Simulation summary

According to r2SCAN+rVV10, the (101) surface of BeSnSb2 (space group I-42d) (ending in Sn over Sb, from the bulk band edges) has a CBM depth below vacuum of 4.2 eV. According to HSE06 hybrid DFT, the (110) surface of BeSnAsP (space group I212121) (ending in As over BeSn, from the bulk band edges) has a CBM depth below vacuum of 4.0 eV. According to HSE06 hybrid DFT, MnPO4·H2O(001) (space group C2/c, no. 15) (top layer half a layer of Mn, then O, from the bulk band edges) has a CBM depth below vacuum of 4.6 eV. According to r2SCAN+U, the (-111) surface of Ca2Fe3O8 (space group P-1) (ending in O over O and O, from the bulk band edges) has a CBM depth below vacuum of 5.6 eV. At the HSE06 hybrid DFT level, a (1-10)-oriented surface of silver phosphide (AgP15) (space group P-1, no. 2) (top layer AgP3, then 2 P, from the bulk band edges) shows a CBM depth below vacuum of 3.7 eV. At the r2SCAN meta-GGA level, Zn2SnSiAs4(101) (space group I-4, no. 82) (top layer Zn, then As, from the bulk band edges) shows a CBM depth below vacuum of 4.0 eV. According to HSE06 hybrid DFT, a (001)-oriented surface of lithium copper oxide (Li2CuO2) (space group C2/m, no. 12) (top layer Li, then O, from the bulk band edges) has a CBM depth below vacuum of 0.6 eV. According to HSE12, Se substituting for S in a sheet of In2TeS (1 in 9) (remark: doubtful) has a CBM depth below vacuum of 4.3 eV. According to HSE06 hybrid DFT, Sr2MnGe2O7(110) (space group P-421m, no. 113) (top layer GeO, then 2 O, from the bulk band edges) has a CBM depth below vacuum of 2.1 eV. At the r2SCAN+rVV10 level, a (210)-oriented surface of calcium zirconium selenide (Ca6ZrSe8) (space group Fm-3m, no. 225) (top layer Se, then 2 Ca (out of Ca4Se2), Se, ZrSe2 (out of Ca2ZrSe2) and Se, from the bulk band edges) shows a CBM depth below vacuum of 3.4 eV. At the r2SCAN+rVV10 level, a (013)-oriented surface of rubidium copper bromide (Rb2CuBr3) (space group Pnma, no. 62) (top layer Cu, then Rb, from the bulk band edges) shows a CBM depth below vacuum of 1.8 eV. According to OFR2, the (100) surface of GaO (space group Immm) (9.8 Å film) has a CBM depth below vacuum of 3.9 eV. At the rVV10 level, a sheet of titanium tin platinum selenide (TiSnPtSe6) (space group P312, no. 149) (4 layers) shows a CBM depth below vacuum of 5.5 eV. At the TASK level, Ag2SnSTe2(100) (space group Cmc21, no. 36) (6.6 Å film) shows a CBM depth below vacuum of 3.9 eV.